First-principles data

tetragonal NbZr<sub>4</sub>Zn<sub>3</sub> [P4/mmm, #123]; r2SCAN-L; volume of the conventional unit cell (Z = 1) 152.4 Å³; volume per atom 19.05 Å³
monoclinic Mg<sub>2</sub>Y<sub>3</sub>Lu [C2, #5]; GGA-PBE; volume of the conventional unit cell (Z = 2) 351.3 Å³; volume per atom 29.28 Å³
orthorhombic Cu<sub>3</sub>In<sub>5</sub>Sn<sub>3</sub>Sb [Amm2, #38]; DFT-LDA; volume of the conventional unit cell (Z = 2) 545.2 Å³
monoclinic SnGe<sub>5</sub> [P2<sub>1</sub>/m, #11]; GGA-PBEsol; volume of the conventional unit cell 296.2 Å³; number of atoms in the cell 12
trigonal potassium hexachloroplumbate [P312, #149]; r2SCAN+rVV10; volume of the conventional unit cell 295.6 Å³; number of atoms in the cell 9
Zr4In2CN [P-3m1]; r²SCAN; volume of the conventional unit cell 143.7 Å³; number of atoms in the cell 8
rock-salt rubidium bromide; r²SCAN; volume of the conventional unit cell (Z = 4) 332.3 Å³
tetragonal Ac<sub>4</sub>GeSe<sub>3</sub> [I4/mmm, #139]; r2SCAN+rVV10; volume of the conventional unit cell (16 atoms) 514.2 Å³
In2NSb [P3m1]; r²SCAN; volume of the conventional unit cell 95.90 Å³; number of atoms in the cell 4
zinc-blende SnGe; PET-OMAD-S (machine-learned potential); volume of the conventional unit cell 228.1 Å³; number of formula units Z 4
triclinic C<sub>30</sub>H<sub>15</sub>IN<sub>9</sub> [P1, #1]; rVV10; volume of the conventional unit cell 651.3 Å³; number of atoms in the cell 55
TaNb2AsO10 [Pm]; GGA-PBEsol; volume of the conventional unit cell 185.4 Å³; number of atoms in the cell 14